Simulation summary

Zn2LuSrSi2 [P-3m1] was studied in MACE-MPA-0 (machine-learned potential), where its lowest optical-branch frequency at the BZ center (negative for an imaginary mode) equals 83.06 cm-1.
Within DFT (PBEsol), HfZr2Zn3 [P4/mmm] is found to have a lowest optical-branch frequency at the BZ center (negative for an imaginary mode) of 87.06 cm-1.
Sn3Se4Te2 [P-3m1] was studied in rVV10, where its lowest optical-branch frequency at the BZ center (negative for an imaginary mode) equals 19.19 cm-1.
V3TaC4 [Pm-3m] was studied in hybrid DFT (HSE06), where its lowest optical-branch frequency at the BZ center (negative for an imaginary mode) equals 205.4 cm-1.